Simulation summary

When Sr3Cu4Zn2 in C2/m is calculated with DFT-r2SCAN, the formation energy relative to the convex hull is 25 meV atom⁻¹, the energy of cohesion is 2.78 eV/atom, the N(E_F) is 0.56 per eV per atom, the Sommerfeld parameter γ from the bare DOS at E_F is 11.79 mJ/(mol K²) and the calculated density is 5.39 g/cm3.
When Cr3CoNi12 in P4/mmm is calculated with DFT-r2SCAN, the formation energy relative to the convex hull is 32 meV atom⁻¹, the energy of cohesion is 4.41 eV/atom, the N(E_F) is 1.29 per eV per atom, the Sommerfeld parameter γ from the bare DOS at E_F is 48.6 mJ/(mol K²) and the calculated density is 8.73 g/cm3.
We ran DFT-r2SCAN on Hf2Pd3Cu3 in R32 and found that its formation energy relative to the convex hull is 50 meV atom⁻¹, its energy of cohesion is 5.09 eV/atom, its N(E_F) is 0.45 per eV per atom, its Sommerfeld parameter γ from the bare DOS at E_F is 8.48 mJ/(mol K²), its calculated density is 11.93 g/cm3 and its SOC-corrected formation energy is -0.505 eV/atom.
We ran DFT-r2SCAN on YRu2BC in Cmcm and found that its formation energy relative to the convex hull is 48 meV atom⁻¹, its energy of cohesion is 6.50 eV/atom, its N(E_F) is 0.70 per eV per atom, its Sommerfeld parameter γ from the bare DOS at E_F is 8.30 mJ/(mol K²) and its calculated density is 7.84 g/cm3.
When Ba2SrUAs4 in P2/m is calculated with r2SCAN+rVV10, the formation energy relative to the convex hull is 112 meV atom⁻¹, the energy of cohesion is 4.26 eV/atom, the N(E_F) is 0.26 per eV per atom, the Sommerfeld parameter γ from the bare DOS at E_F is 4.96 mJ/(mol K²), the calculated density is 5.99 g/cm3 and the SOC-corrected formation energy is -1.204 eV/atom.
We ran DFT-r2SCAN on Pd2HfSb in P63/mmc and found that its formation energy relative to the convex hull is 131 meV atom⁻¹, its energy of cohesion is 4.92 eV/atom, its N(E_F) is 0.55 per eV per atom, its Sommerfeld parameter γ from the bare DOS at E_F is 5.16 mJ/(mol K²), its calculated density is 11.53 g/cm3 and its SOC-corrected formation energy is -0.640 eV/atom.
When Ti2WGe2 in P4/mbm is calculated with DFT-r2SCAN, the formation energy relative to the convex hull is 30 meV atom⁻¹, the energy of cohesion is 5.53 eV/atom, the N(E_F) is 0.31 per eV per atom, the Sommerfeld parameter γ from the bare DOS at E_F is 3.65 mJ/(mol K²), the calculated density is 9.12 g/cm3 and the SOC-corrected formation energy is -0.506 eV/atom.
When MgZrCu2 in Fm-3m is calculated with DFT-r2SCAN, the formation energy relative to the convex hull is 0.0 meV atom⁻¹, the energy of cohesion is 3.98 eV/atom, the N(E_F) is 0.39 per eV per atom, the Sommerfeld parameter γ from the bare DOS at E_F is 3.68 mJ/(mol K²) and the calculated density is 6.30 g/cm3.
We ran DFT-r2SCAN on SrMgAg2Al2 in P-3m1 and found that its formation energy relative to the convex hull is 32 meV atom⁻¹, its energy of cohesion is 2.98 eV/atom, its N(E_F) is 0.37 per eV per atom, its Sommerfeld parameter γ from the bare DOS at E_F is 5.22 mJ/(mol K²) and its calculated density is 4.70 g/cm3.
When CoNiSb in P4/nmm is calculated with DFT-r2SCAN, the formation energy relative to the convex hull is 220 meV atom⁻¹, the energy of cohesion is 3.92 eV/atom, the N(E_F) is 1.01 per eV per atom, the Sommerfeld parameter γ from the bare DOS at E_F is 7.14 mJ/(mol K²), the calculated density is 8.67 g/cm3 and the SOC-corrected formation energy is 0.053 eV/atom.
When ZrCoPdAl in F-43m is calculated with DFT-r2SCAN, the formation energy relative to the convex hull is 33 meV atom⁻¹, the energy of cohesion is 5.18 eV/atom, the N(E_F) is 0.35 per eV per atom, the Sommerfeld parameter γ from the bare DOS at E_F is 3.32 mJ/(mol K²) and the calculated density is 7.56 g/cm3.
When Rh6Ga5Sn in Cmmm is calculated with DFT-r2SCAN, the formation energy relative to the convex hull is 57 meV atom⁻¹, the energy of cohesion is 4.81 eV/atom, the N(E_F) is 0.31 per eV per atom, the Sommerfeld parameter γ from the bare DOS at E_F is 8.9 mJ/(mol K²), the calculated density is 10.62 g/cm3 and the SOC-corrected formation energy is -0.627 eV/atom.
When Co5PdPt2 in I4/mmm is calculated with DFT-r2SCAN, the formation energy relative to the convex hull is 72 meV atom⁻¹, the energy of cohesion is 4.92 eV/atom, the N(E_F) is 0.94 per eV per atom, the Sommerfeld parameter γ from the bare DOS at E_F is 17.76 mJ/(mol K²), the calculated density is 12.93 g/cm3 and the SOC-corrected formation energy is -0.031 eV/atom.
We ran DFT-r2SCAN on Mn2FeSn in Imm2 and found that its formation energy relative to the convex hull is 58 meV atom⁻¹, its energy of cohesion is 3.58 eV/atom, its N(E_F) is 0.49 per eV per atom, its Sommerfeld parameter γ from the bare DOS at E_F is 4.60 mJ/(mol K²), its calculated density is 7.70 g/cm3 and its SOC-corrected formation energy is 0.014 eV/atom.
We ran DFT-r2SCAN on Zr2Ni3 in Cmce and found that its formation energy relative to the convex hull is 78 meV atom⁻¹, its energy of cohesion is 5.44 eV/atom, its N(E_F) is 1.02 per eV per atom, its Sommerfeld parameter γ from the bare DOS at E_F is 12.05 mJ/(mol K²) and its calculated density is 7.84 g/cm3. Measurements on Zr2Ni3 (amorphous) find a density of 7.81 g/cm³.
When BaSrAg4 in Immm is calculated with DFT-r2SCAN, the formation energy relative to the convex hull is 11 meV atom⁻¹, the energy of cohesion is 2.83 eV/atom, the N(E_F) is 0.35 per eV per atom, the Sommerfeld parameter γ from the bare DOS at E_F is 4.92 mJ/(mol K²) and the calculated density is 6.44 g/cm3.
When Sr2ZnGa in P4/mmm is calculated with DFT-r2SCAN, the formation energy relative to the convex hull is 74 meV atom⁻¹, the energy of cohesion is 2.26 eV/atom, the N(E_F) is 0.65 per eV per atom, the Sommerfeld parameter γ from the bare DOS at E_F is 6.12 mJ/(mol K²) and the calculated density is 4.40 g/cm3.
We ran DFT-r2SCAN on Nd5Cu5O13 in P2/m and found that its formation energy relative to the convex hull is 51 meV atom⁻¹, its N(E_F) is 0.12 per eV per atom, its Sommerfeld parameter γ from the bare DOS at E_F is 6.4 mJ/(mol K²), its calculated density is 7.69 g/cm3 and its net non-4f magnetic moment is 0.00 μB per formula unit.
When La2YRh in Pnma is calculated with DFT-r2SCAN, the formation energy relative to the convex hull is 22 meV atom⁻¹, the energy of cohesion is 4.82 eV/atom, the N(E_F) is 0.89 per eV per atom, the Sommerfeld parameter γ from the bare DOS at E_F is 8.40 mJ/(mol K²) and the calculated density is 6.44 g/cm3.
When Zr2NiPt in Amm2 is calculated with DFT-r2SCAN, the formation energy relative to the convex hull is 14 meV atom⁻¹, the energy of cohesion is 6.25 eV/atom, the N(E_F) is 0.46 per eV per atom, the Sommerfeld parameter γ from the bare DOS at E_F is 4.36 mJ/(mol K²), the calculated density is 10.07 g/cm3 and the SOC-corrected formation energy is -0.818 eV/atom.
When ordered Sr0.5Ca0.5As in P-62m is calculated with r2SCAN+rVV10, the formation energy relative to the convex hull is 40 meV atom⁻¹, the energy of cohesion is 3.83 eV/atom, the N(E_F) is 0.02 per eV per atom, the Sommerfeld parameter γ from the bare DOS at E_F is 0.10 mJ/(mol K²) and the calculated density is 4.06 g/cm3.
When LaMn2Si in R3m is calculated with DFT-r2SCAN, the formation energy relative to the convex hull is 63 meV atom⁻¹, the energy of cohesion is 4.16 eV/atom, the N(E_F) is 0.48 per eV per atom, the Sommerfeld parameter γ from the bare DOS at E_F is 4.52 mJ/(mol K²) and the calculated density is 5.53 g/cm3.
We ran r2SCAN+rVV10 on Y6TeSe5 in C2/m and found that its formation energy relative to the convex hull is 28 meV atom⁻¹, its energy of cohesion is 5.46 eV/atom, its N(E_F) is 0.42 per eV per atom, its Sommerfeld parameter γ from the bare DOS at E_F is 11.8 mJ/(mol K²), its calculated density is 5.95 g/cm3 and its SOC-corrected formation energy is -1.947 eV/atom.
When La2Co2Al in C2/c is calculated with DFT-r2SCAN, the formation energy relative to the convex hull is 117 meV atom⁻¹, the energy of cohesion is 4.31 eV/atom, the N(E_F) is 0.69 per eV per atom, the Sommerfeld parameter γ from the bare DOS at E_F is 8.15 mJ/(mol K²) and the calculated density is 6.73 g/cm3.